Calculated properties

When Co₃CuSi₈ in P4/mmm (partner: SrTiO3(001)) is calculated with r2SCAN+rVV10, the work of adhesion W_ad on SrTiO₃(001) (r2SCAN+rVV10) is 2.40 J/m2.